Computed values

Compound & Space group & Method & Minimum H–O interatomic distance [Å] & Minimum H–C interatomic distance [Å] & Minimum N–C interatomic distance [Å] & Minimum C–O interatomic distance [Å] & First-neighbor distance r(C–C) [Å] & Minimum Mn–O interatomic distance [Å] \\
\hline
C16H16ClMnN2O3 & #4 & r²SCAN+rVV10 & 0.97 & 1.08 & 1.29 & 1.31 & 1.38 & 1.90 \\